Computed values

- Rh₄AuMg₃ (I4₁/amd, #141): PET-OMAD-S (machine-learned potential) cell volume (32 atoms) 470.8 Å³, volume per atom 14.71 Å³
- Al₃Cu₂ (P3̄m1, #164): PBE cell volume (Z = 1) 74.76 Å³, volume per atom 14.95 Å³
- MgFeO₂ (I4₁/amd, #141): r²SCAN cell volume 152.4 Å³, number of formula units Z 4
- Li₄O(SO₄) (C2, #5): r2SCANh cell volume 419.6 Å³, number of atoms in the cell 40
- TiTaPtZn (P4mm, #99): PBEsol cell volume 62.43 Å³, number of formula units Z 1
- BiSc₃Te₂ (P6₃/mmc, #194): r²SCAN cell volume (12 atoms) 317.2 Å³, volume per atom 26.43 Å³
- V₉Mn₂ (C2/m, #12): r²SCAN cell volume 277.2 Å³, number of atoms in the cell 22, volume per atom 12.60 Å³
- W₃CrMo₂N₆ (R3, #146): PBEsol cell volume (hexagonal axes, 36 atoms) 344.9 Å³
- NaInSe₂ (R3̄m, #166): PBE+rVV10L cell volume (hexagonal axes) 292.5 Å³, number of atoms in the cell 12, volume per atom 24.38 Å³
- C₂₀H₁₄N₂S₆ (P2₁/c, #14): HSE06+D3(BJ) cell volume 974.2 Å³, number of atoms in the cell 84, volume per atom 11.60 Å³
- Mg₂HfTiO₆ (R3, #146): r2SCANh cell volume (hexagonal axes) 320.1 Å³, number of atoms in the cell 30, volume per atom 10.67 Å³
- CdZnSSe (P3m1, #156): BLYP cell volume 105.7 Å³, number of atoms in the cell 4, volume per atom 26.43 Å³
- Cs₃RbSn₄Bi₄ (Cm, #8): r²SCAN cell volume 1041 Å³, number of atoms in the cell 24, volume per atom 43.36 Å³
- CaSr3Pd (I4mm): PBEsol cell volume (10 atoms) 414.7 Å³
- Zn₂HfGeO₆ (R3, #146): WC cell volume (hexagonal axes, Z = 3) 318.2 Å³
- GaAlN₂ (R3m, #160): SevenNet-0 (machine-learned potential) cell volume (hexagonal axes) 134.2 Å³, number of formula units Z 3, volume per atom 11.19 Å³
- AlTeS (P2₁/c, #14): PET-OMAD-S (machine-learned potential) cell volume 271.3 Å³, number of atoms in the cell 12, volume per atom 22.61 Å³
- Nb₂FeAl₃ (P6₃/mmc, #194): r²SCAN cell volume 181.2 Å³, number of formula units Z 2, volume per atom 15.10 Å³
- Ga₂SiTe₅ (C2/m, #12): r2SCAN+rVV10 cell volume (Z = 4) 1042 Å³, volume per atom 32.55 Å³
- MgTa₃B₈ (P6/mmm, #191): HSE06 cell volume (12 atoms) 110.5 Å³
- BaAg₂In₁₀ (Fmmm, #69): r²SCAN cell volume (Z = 4) 1360 Å³
- HfNiGa (P-62m): PBEsol cell volume (Z = 3) 134.6 Å³
- IrYF₆ (R3̄, #148): HSE06 cell volume (hexagonal axes, Z = 3) 407.4 Å³, volume per atom 16.98 Å³
- BaAu (Pnma): SevenNet-l3i5 (machine-learned potential) cell volume 280.1 Å³, number of atoms in the cell 8
- Mg₄Pt₃AuSb₄ (P4̄3m, #215): r²SCAN cell volume (12 atoms) 253.6 Å³, volume per atom 21.14 Å³
- CsCuSe (P2₁/m, #11): r²SCAN cell volume (6 atoms) 220.5 Å³
- MoB3 (R-3m): PET-OMAD-S (machine-learned potential) cell volume (hexagonal axes) 217.6 Å³, number of formula units Z 6
- ZnSnN₂ (R3̄m, #166): PBE cell volume (hexagonal axes) 139.3 Å³, number of formula units Z 3
- CoNiGeSi (P2₁/m, #11): SevenNet-l3i5 (machine-learned potential) cell volume (Z = 2) 102.1 Å³
- Sr₂PtZn₃ (R3̄m, #166): PBEsol cell volume (hexagonal axes, Z = 3) 367.2 Å³, volume per atom 20.40 Å³
- Ag7MnGaSn3Te4Se8 (P1): r2SCAN+rVV10 cell volume 668.6 Å³, number of atoms in the cell 24
- BaAgAs (P6̄m2, #187): HSEsol cell volume 80.94 Å³, number of atoms in the cell 3